crystal; space group; case; theory; Np isomer shift relative to NpAl2 [mm/s]
Na3NpSn2Te6; C2/m; 237Np Mössbauer spectrum; r2SCAN+rVV10; 3
NpO3; I4/mcm; 237Np Mössbauer spectrum; DFT-r2SCAN; -55
KRhNpSe3; P21/m; 237Np Mössbauer spectrum; r2SCAN+rVV10; 12
Ba2NpSe4; Pbam; 237Np Mössbauer spectrum; r2SCAN+rVV10; 0.00
Np(HF2)F4; C2/m; 237Np Mössbauer spectrum; r2SCAN+rVV10; -35
Tl3U3NpS8; R-3m; 237Np Mössbauer spectrum; r2SCAN+rVV10; 18
MnSc2NpO8; Cmmm; 237Np Mössbauer spectrum; DFT-r2SCAN; -60
Li2NpO4; Pnma; 237Np Mössbauer spectrum; DFT-r2SCAN; -60